Computed values

Cs2AgBiCl6 double perovskite (Fm-3m) | HSE06 | calculated E_g^dir 3.84 eV
Ni6 Se2 Sn1 (I-4m2) | r2SCAN+rVV10 | width of the spectral range with hyperbolic behavior 0.00 eV | chroma 10 | L* colour parameter 82 | a* 0.00 | b* (yellowness/blueness) 10 | minimum plasma energy over polarizations 2.45 eV
ordered MgTe0.25Se0.5S0.25 (I-42m) | r2SCAN | ε_∞ (r2SCAN) 4.38
hexagonal close-packed Zn, +2.4% uniaxial strain along [11-20] | r2SCAN | near-Fermi-level density of states (DOS, window half-width ≈ 0.2 eV) 0.203 states/eV per atom | avg. Fermi velocity v_F 13.63 10⁵ m/s | Drude ħω_p (rms average over x, y and z) 9.143 eV | ⟨ρλ⟩ (orientational average) 9.281 10⁻¹⁶ Ω m² [lab value: unstrained Zn (P63/mmc): plasma energy 10.01 eV]
Cr1 H2 Li1 (P4/nmm) | r2SCAN | atomic volume 8.2 Å³/atom
alpha-As, 2D sheet, 1 layer | r2SCAN+rVV10 | calculated smallest valence-to-conduction band gap at the same k-point 2.480 eV [lab value: bulk As (orthorhombic, Cmce): band gap 0.3 eV (approximate, electrical gap, conductivity vs temperature)]
RuCuTi2 (P4/mmm), on the lattice of RuCuAl2 | PBEsol | lowest optical phonon frequency at Γ (imaginary shown as negative) 172.2 cm⁻¹ | phonon-limited in-plane resistivity ρ_ab at 300 K 42.98 micro-ohm cm | ρ_c (phonon-limited, 300 K) 25.88 micro-ohm cm | electron-phonon coupling parameter 0.735 | electron mean free path at 300 K 3.494 nm
Bi1 Na1 O6 Tc2 (R3) | r2SCAN | highest magnetic moment on any atom 1.55 μ_B | saturation magnetization 0.00 T | FM stabilisation energy against the most favourable competing order -210 meV per magnetic atom
ordered MoS0.5SeTe0.5 (P3m1), +1.5% biaxial strain in the (0001) plane | PBE+D3(BJ) (remark: without LO-TO splitting) | maximum zone-center phonon frequency (no LO-TO splitting) 410 cm⁻¹
Fe7Ge4O16 (P2/m) | r2SCAN+U | E_f -1.72 eV per atom
Be1 F4 Ga1 In1 (Pnma) | r2SCAN | calculated band-gap energy 2.35 eV
ordered Ge0.75Si0.25 (P-6m2), -1% uniaxial strain along [0001] | r2SCAN | mean lateral strain ε_lat 0.117 %
MgAl2O4 spinel, -2% uniaxial strain along [001] | HSE06@PBE | calculated band-gap energy 7.11 eV
Ru1 Te2 (Pa-3), temperature: 300 | Boltzmann equation in PET-MAD, on a structure that the potential relaxed and DFT didn't | off-diagonal fraction κ_OD/κ_L at 300 K (phonon Boltzmann transport, MLFF) 2 % | τ_4ph⁻¹/τ_tot⁻¹ for heat-carrying phonons at T = 300 K (machine-learned potential, Boltzmann equation) 7 % | cutoff MFP giving half of the total lattice thermal conductivity at 300 K by the BTE with a machine-learned force field 52.3 nm
rock-salt NbC (Fm-3m), +3% biaxial strain in the (001) plane, other dimensions held | PBEsol | average nearest-neighbor distance 2.225 angstrom | minimum distance from Nb to its nearest neighbors 2.225 angstrom | longest Nb–neighbour distance in the first coordination sphere 2.292 angstrom
KYSe2 (R-3m) | vdW-DF-C09 | atomic volume 28.1 Å³/atom
Pd3Se3SCl2 (Cm) | r2SCAN+rVV10 | mass density 5.73 g cm⁻³ | signed distance to the hull of all other phases (positive above) 35 meV per atom | cohesive energy 3.47 eV per atom
Ac1 Ba1 In6 (Fm-3m) | PBE | E_f -0.34 eV per atom
B2 RuGa (Pm-3m), at 1.5 GPa | r2SCAN | near-Fermi-level density of states (DOS, window half-width ≈ 0.2 eV) 0.843 states/eV per atom | avg. Fermi velocity v_F 5.005 10⁵ m/s
C1 Ru3 Sr1(110) surface (Pm-3m) | r2SCAN | E_surf 1.09 J/m2
B5 Ti3 Zn2 (Cmcm) | PBE | shear modulus μ 120 GPa | tensile modulus 290 GPa
Ga3 K1 (I-4m2) | HSE06 | calculated E_g^dir 0.67 eV
Br1 I6 K3 (C2/m) | r2SCAN+rVV10 | atomic volume 41.3 Å³/atom
Cs1 O3 Pa1(100) surface (Fd-3m) | r2SCAN+rVV10 | surface ionization energy 5.36 eV